[r2SCAN] Ag3Au4Ga4 (P-1, triclinic): mean atoms-in-molecules (AIM) basin volume for Ag = 16.9 Å³, mean atoms-in-molecules (AIM) basin volume for Au = 20.5 Å³, mean atoms-in-molecules (AIM) basin volume for Ga = 14.4 Å³
[r2SCAN] Li2CaCeS4 (P2/m, monoclinic): mean atoms-in-molecules (AIM) basin volume for Li = 4.0 Å³, mean atoms-in-molecules (AIM) basin volume for Ca = 12.9 Å³, mean atoms-in-molecules (AIM) basin volume for Ce = 18.2 Å³, mean atoms-in-molecules (AIM) basin volume for S = 32.3 Å³
[r2SCAN] SrPd2Ge2 (I4/mmm, tetragonal): mean atoms-in-molecules (AIM) basin volume for Sr = 18.2 Å³, mean atoms-in-molecules (AIM) basin volume for Pd = 20.8 Å³, mean atoms-in-molecules (AIM) basin volume for Ge = 19.9 Å³
[r2SCAN] CuTiTe2 (P21/m, monoclinic): mean atoms-in-molecules (AIM) basin volume for Cu = 14.8 Å³, mean atoms-in-molecules (AIM) basin volume for Ti = 11.8 Å³, mean atoms-in-molecules (AIM) basin volume for Te = 33.7 Å³